{"compound": "Rb2NaPuBr6", "space_group": "P21/c", "method": "r2SCAN+rVV10", "size of the spin moment per plutonium atom with spin-orbit interaction included [μB]": 4.64, "net spin moment with SOC [μB per formula unit]": 4.86}
{"compound": "CuGa12Al6", "space_group": "R-3", "method": "DFT (r2SCAN)", "Cu 3d PDOS per atom integrated over occupied states": 9.7, "centroid of the occupied Cu 3d PDOS (E_F = 0) [eV]": -3.70, "Ga 4s PDOS per atom integrated over occupied states": 1.1, "centroid of the occupied Ga 4s PDOS (E_F = 0) [eV]": -5.87, "Ga 4p PDOS per atom integrated over occupied states": 2.0, "centroid of the occupied Ga 4p PDOS (E_F = 0) [eV]": -3.86}
{"compound": "GeSc2STe3", "space_group": "R3m", "system": "biaxial ε_∥ = -0.5%, (0001) plane", "method": "r2SCAN+rVV10", "softest optical mode frequency at q = 0 (negative if unstable) [cm-1]": 35.58}
{"compound": "ScMg4Zn7", "space_group": "P3m1", "method": "DFT (r2SCAN)", "Sc 3d PDOS per atom integrated over occupied states": 2.3, "centroid of the occupied Sc 3d PDOS (E_F = 0) [eV]": -1.69, "Zn 3d PDOS per atom integrated over occupied states": 10, "centroid of the occupied Zn 3d PDOS (E_F = 0) [eV]": -7.76}